DFT results

Formula	Space group	Theory	Remark	Result
rhombohedral KAsF6	R-3, #148	DFT-PBEsol	-	unit cell volume (hexagonal axes, 24 atoms) 342.4 Å³; volume per atom 14.26 Å³
monoclinic Al4TaNb3O16	P2, #3	DFT-r2SCAN	-	unit cell volume 231.8 Å³; number of formula units Z 1
monoclinic CsRb2LaF6	C2/m, #12	DFT-r2SCAN	-	unit cell volume 484.8 Å³; number of atoms in the cell 20
hexagonal SnZnSSe	P-6m2, #187	rev-vdW-DF2	-	unit cell volume (Z = 2) 233.6 Å³
monoclinic CdHgZn2S4	Cm, #8	DFT-HSE06	-	unit cell volume (16 atoms) 363.4 Å³
AlRuVO5	Cc	r2SCAN+U	-	unit cell volume 307.8 Å³; number of formula units Z 4
NiAs-type PtSn	P63/mmc	CHGNet 0.3.0 (machine-learned potential)	doubtful: it relaxed to a cell whose proportions differ from the given one's by over 8%	unit cell volume 82.69 Å³; number of atoms in the cell 4; volume per atom 20.67 Å³
cubic Zr3Ru	Pm-3n, #223	MS2	-	unit cell volume (8 atoms) 156.2 Å³
C11H11FN2OS	P-1	r2SCAN+rVV10	-	unit cell volume (Z = 2) 527.6 Å³; volume per atom 9.770 Å³
orthorhombic CoSbS	Pca2_1, #29	DFT-r2SCAN	-	unit cell volume (Z = 4) 199.2 Å³; volume per atom 16.60 Å³
DyRuNi	Imma	PET-OMat-S (machine-learned potential)	-	unit cell volume (Z = 4) 198.3 Å³; volume per atom 16.52 Å³
monoclinic Na4Co7O16	P2_1, #4	PET-OMat-S (machine-learned potential)	-	unit cell volume (Z = 2) 605.3 Å³; volume per atom 11.21 Å³